Crystal	Space group	Functional	Result
BePt₃Pd₃Te₂	P-62m	DFT (r2SCAN)	conventional cell volume (9 atoms) 149.0 Å³; volume per atom 16.56 Å³
Pt₃Ba₂Li₁₄	R-3m	DFT (r2SCAN)	conventional cell volume (hexagonal axes, 57 atoms) 1131 Å³
GaCo₄Ge₃	Pmc2₁	PET-OMat-S (machine-learned potential)	conventional cell volume 213.4 Å³; number of formula units Z 2
NaKSb₂Se₂S₂	P1	r2SCAN+rVV10	conventional cell volume 229.4 Å³; number of atoms in the cell 8; volume per atom 28.67 Å³
Zn₂V₃C	P4₁32	DFT-PBE	conventional cell volume 292.1 Å³; number of atoms in the cell 24
Ti₃Br₅Cl	Cm	HSE06+D3	conventional cell volume (18 atoms) 398.2 Å³
SrCaO4	P2/c	BLYP+D3(BJ)	conventional cell volume 169.8 Å³; number of formula units Z 2
Zn₃CdMgTe₅	R3m	SevenNet-0 (machine-learned potential)	conventional cell volume (hexagonal axes) 954.6 Å³; number of formula units Z 3
Pt₃AlTa	Cmcm	DFT-PBEsol	conventional cell volume 310.5 Å³; number of atoms in the cell 20
Zr₃Hf₂N₆	C2/m	DFT (r2SCAN)	conventional cell volume 279.0 Å³; number of formula units Z 2; volume per atom 12.68 Å³
hafnium silicon selenide (HfSiSe)	P4/nmm	DFT-PBEsol	conventional cell volume (Z = 2) 105.4 Å³
CaLaAgTe3	P21/m	PET-OMat-S+D3(BJ) (machine-learned potential)	conventional cell volume (12 atoms) 360.9 Å³